DFT results

- Nb2CSe2 (space group R-3m): r2SCAN+rVV10 net magnetic moment 0.00 μB/formula unit
- Sn3CrCsO8 (space group Cm): r2SCAN (remark: another spin order may be lower) net magnetic moment 3.00 μB/formula unit
- Zn2Be49Pt12HfLu3Li5 (space group Pmm2): r2SCAN net magnetic moment 0.00 μB/formula unit
- Ba6N2Te3 (space group R-3c): r2SCAN+rVV10 net magnetic moment 0.00 μB/formula unit
- Na7Y2P7O24 (space group P2/c): r2SCAN net magnetic moment 0.00 μB/formula unit
- MoNi16Sr15O48 (space group P1): r2SCAN+U (remark: the magnetic order is undecided) net magnetic moment 4.0 μB/formula unit
- V2Ni2MnO8 (space group Cmce): PBE+U (remark: another spin order may be lower) net magnetic moment 9.00 μB/formula unit
- RuCoSi2 (space group R3): r2SCAN net magnetic moment 1.0 μB/formula unit
- wolframite WNiO4: PBEsol+U (remark: not the ground state) net magnetic moment 2.00 μB/formula unit
- VBaCsO3 (space group Cmce): PBE+U net magnetic moment 0.00 μB/formula unit
- ScRb2SbS4 (space group R-3m): r2SCAN+rVV10 net magnetic moment 0.00 μB/formula unit
- ZrScN2 (space group R-3m): r2SCAN+rVV10 net magnetic moment 0.00 μB/formula unit
- SrNaAs (space group P-62m): HSE06 net magnetic moment 0.00 μB/formula unit
- BaMg2Ge2O7 (space group Cmcm): r2SCAN net magnetic moment 0.00 μB/formula unit
- Ru2CoBa3O9 (space group Cmcm): r2SCAN+U net magnetic moment 0.00 μB/formula unit
- V2O11S2 (space group C2/c): r2SCAN net magnetic moment 0.00 μB/formula unit